First-principles data

With DFT-r2SCAN, we obtain for Mg2SnGeO6 (C2/m) (remark: doubtful: the cell and its end members may not have kept one structure) an excess enthalpy over a mechanical mixture of Cmcm MgGeO3 and Cmcm MgSnO3 of 12.74 meV/atom.